| formula | symmetry | system | theory | defect formation energy at mid-gap [eV] |
|---|---|---|---|---|
| Ba<sub>2</sub>YAlSe<sub>5</sub> | P-1 | magnesium incorporated on the yttrium sublattice (Mg<sub>Y</sub>), optimal growth conditions for forming the defect | r2SCAN+rVV10 with HSE06 band edges | 0.16 |